* SrInN (P4/nmm): r²SCAN+rVV10 unit cell volume (Z = 2) 123.8 Å³
* lead germanate (Pb5Ge3O11) (P3): HSEsol unit cell volume 961.0 Å³, number of atoms in the cell 57
* NiZr4S8 (P21/m): r2SCAN unit cell volume 548.3 Å³, number of formula units Z 2
* In3PAsSb (Cm): LDA unit cell volume (Z = 4) 687.8 Å³
* ScH2Cl (P-3m1): r2SCAN unit cell volume (Z = 2) 99.04 Å³
* K2ZnGeS4 (I-4): r²SCAN+rVV10 unit cell volume 392.3 Å³, number of formula units Z 2
* BaMgZrSe4 (P4/nbm): r2SCAN unit cell volume 456.4 Å³, number of formula units Z 2
* KSbO3 (R-3): r²SCAN+rVV10 unit cell volume (hexagonal axes) 455.1 Å³, number of atoms in the cell 30
* BaPtS6 (P-1): PBEsol unit cell volume 228.3 Å³, number of formula units Z 1, volume per atom 28.53 Å³
* Ti2WReN4 (P-6m2): r2SCAN unit cell volume 78.40 Å³, number of atoms in the cell 8
* Sc2TiVO6 (R3): r²SCAN+U unit cell volume (hexagonal axes) 331.8 Å³, number of atoms in the cell 30, volume per atom 11.06 Å³
* NiPd2 (I4/mmm): r2SCAN unit cell volume 81.72 Å³, number of atoms in the cell 6, volume per atom 13.62 Å³